First-principles data

| Formula | Symmetry | System | expt. | Functional | Bulk modulus [GPa] |
|---|---|---|---|---|---|
| hexagonal close-packed Tl | - | - | bulk modulus = 35.9 GPa (hcp) | AM05 | 33 |
| bismuth scandium sulfide (BiSc₆S₄) | No. 63 | - | - | r2SCAN | 91 |
| intermetallic CuAg₂Au₅ | No. 139 | - | - | r2SCAN | 140 |
| FeCoNiPt | Pmm2 | 1 + 1 superlattice | - | EAM (force field) | 185 |